CeAgOTe (P4/nmm, #129) by r2SCAN → hull distance 0.0 meV atom⁻¹, atomization energy per atom 5.04 eV/atom, calculated density 7.41 g/cc, energy of formation including the spin-orbit interaction -2.041 eV/atom
La₆SnBi₂Te₃ (C2/m, #12) by r2SCAN+rVV10 → maximum ρλ over the transport axes 30.8 ×10⁻¹⁶ Ω m²
Pd₇Ga (Fm3̄m, #225) by r2SCAN → lowest ω_opt(Γ) (< 0 if imaginary) 52.26 1/cm, electron-phonon coupling constant λ 0.341, electronic mean free path at room temperature 5.295 nm
K2MoO4 (C2/m) by r2SCAN → effective electron mass in the b direction 2.1 mₑ, electron effective mass along [100] 2.7 mₑ
RuInSn2 (Cmcm) by r2SCAN → reflectance dip wavelength 650 nm, reflectance R(λ_dip) 49 %
α-MoGe₂(001)/orthorhombic BaCO₃(001) by r2SCAN+rVV10 (remark: this method failed a lab check: work of separation) → work of separation per unit area 0.72 J/m^2
K2Zn2O3 (P21/c), interstitial Cu by r2SCAN, against HSE06's band edges → deepest defect level measured from the nearest band edge 0.63 eV
C₁₃H₁₈N₂O (P2₁, #4) by r2SCAN+rVV10 shifted to the HSE06 gap → RI (long-wavelength limit) 1.70, electronic part of the relative permittivity (εel) 2.89, 589 nm refractive index 1.73, Δn(λ → ∞) 0.043, birefringence at a wavelength of 589 nm 0.048, Abbe no. 35
LiNb3O8 (C2/c) by r2SCAN → energy offset between the first and second valence bands 0.01 eV
Nb₂CoB₂ (Cmmm, #65) by r2SCAN → density of electronic states at εF 0.31 per eV per atom
amorphous InGaZnO4, Te on Ga's site, mean over sites by HSE06 (remark: this method missed its lab check; a learned potential made the glass; often inside a band) → vertical defect level above Ev, charge state +2 to +3 0.05 eV, E_CBM − ε_vert(+2→+3) 2.64 eV, vertical defect level above Ev, charge state +1 to +2 -0.11 eV, E_CBM − ε_vert(+1→+2) 2.80 eV
BaAu₂Ga₂ (I4/mmm, #139), uniaxial [001] strain of +2.25%, laterally clamped by HSE06 → lowest ω_opt(Γ) (< 0 if imaginary) 53.80 1/cm
RbNaAgBi (P2₁/m, #11) by r2SCAN+rVV10 → effective electron mass in the b direction 0.13 mₑ, electron effective mass along [100] 0.62 mₑ, out-of-plane (⊥ ab) electron effective mass m* 0.78 mₑ
La12AlGe5 (Immm) by r2SCAN → density of electronic states at εF 0.73 per eV per atom
HfZr₂Ni₄Bi₂Sb₂ (I4̄2m, #121) by r2SCAN shifted to the HSE06 gap → RI (long-wavelength limit) 4.23, electronic part of the relative permittivity (εel) 17.9, 589 nm refractive index 5.48, Δn(λ → ∞) 0.018, birefringence at a wavelength of 589 nm 0.271, E_onset (direct absorption, α = 1/μm) 1.39 eV
Mn₂F₇ (P1̄, #2) by HSE06 → calculated Eg 4.22 eV
VCrRu (Amm2) by r2SCAN → average volume per atom 13.2 Å³ per atom
Rb₂Hf₆O₁₃ (C2/m, #12) by r2SCAN → hull distance 11 meV atom⁻¹, atomization energy per atom 7.14 eV/atom, calculated density 7.38 g/cc, energy of formation including the spin-orbit interaction -3.485 eV/atom
Al₂GeO₄ (Ama2, #40), calculated at 600 K by r2SCAN → κL ∥ a (within one 100 nm grain) 3.5 W/mK, lattice contribution to the thermal conductivity along b within one grain of size 100 nm 3.3 W/mK, lattice contribution to the thermal conductivity along c within one grain of size 100 nm 4.9 W/mK
high-temperature hexagonal barium aluminate by PBEsol → one-third of the trace of the high-frequency dielectric tensor 3.075, n∞ (orientational average) 1.754, ne − no 0.013; vs measured: BaAl2O4 (P63): refractive index 1.683 (at 589 nm)
Mg₂Ni₃Sb (R3̄m, #166) by r2SCAN → imaginary dielectric function ε2 (interband only) at 3 eV 10, imaginary dielectric function ε2 (interband only) at 5 eV 8.3
hafnium trisulfide (Cmcm, #63) by r2SCAN+rVV10 → dν/dP of the highest-wavenumber mode -1.2 cm-1/GPa, mode Grüneisen parameter γ of the highest optical phonon -0.08, lowest mode gamma of vibrations at 50 cm-1 or higher -0.5, bulk modulus of elasticity 36 GPa
FeCoAl₁₂ (Amm2, #38) by r2SCAN → optical absorption per unit volume of a small spherical particle in water between 400 and 700 nm 7.6 μm²/μm³, optical absorption per unit volume of a small spherical particle in water between 700 and 1350 nm 2.6 μm²/μm³
Sr3Pd2P4 (C2/m) by r2SCAN → reflectance dip wavelength 610 nm, reflectance R(λ_dip) 34 %
NaAl(CO₃)₂ (R3̄, #148) by r2SCAN → calculated density 2.92 g/cc, energy above the convex hull of competing phases -73 meV atom⁻¹, atomization energy per atom 5.76 eV/atom
amorphous Al57Si23K20 oxide by r2SCAN+rVV10 (remark: a learned potential made the glass; the cells have voids; this method failed its lab check; its conductivities tend to be low) → diffuson thermal conductivity (Allen-Feldman) at room temperature 0.838 W/mK, thermal diffusivity coefficient at room temperature 0.440 mm²/s
L21 TiCo₂Al, Y_Ti center, 1 in every 8 substituted by PBEsol → density of electronic states g(E) within roughly 0.4 eV on either side of the Fermi level 0.583 states/eV per atom, spin polarization ratio near the Fermi energy 35.46 %, net spin magnetic moment per cell 6.676 μ_B, largest local magnetic moment (spin contribution) 0.521 μ_B
calcium selenate (Cmce, #64) by r2SCAN → Se 4p orbital occupancy per atom 1.4, Se 4p-band center vs. VBM (occupied states) -5.19 eV, O 2p orbital occupancy per atom 5.0, O 2p-band center vs. VBM (occupied states) -2.03 eV
rhombohedral bismuth telluride, holes by r2SCAN + SOC (remark: The undoped crystal's own electrons and holes change the coefficient by 10 μV/K or more up to 10¹⁹ per cm³ at 300 K, up to 10²⁰ at 600 K and up to 10²⁰ at 900 K, and the second set's often at heavier doping and lower temperature too. Those values hang on the gap, and on giving electrons and holes the same relaxation time. r2SCAN usually makes a gap too narrow. HSE06 gives these bands a gap of 0.09 eV) → (PF/τ)_max (300 K) 14 ×10¹⁰ W/(m K² s)
AgVICl₆ (P1, #1) by r2SCAN+rVV10 → formation energy per atom -0.98 eV/atom
K₂Zn(SeO₃)₂ (R3̄m, #166), calculated at 300 K by r2SCAN → wavenumber below which vibrational modes carry 50% of the heat current 60 1/cm, wavenumber below which vibrational modes carry 90% of the heat current 200 1/cm
cobalt(II) tetrafluoroborate (C2/c, #15) by r2SCAN+U+rVV10 (remark: without LO-TO splitting) → top zone-centre optical mode 1261 1/cm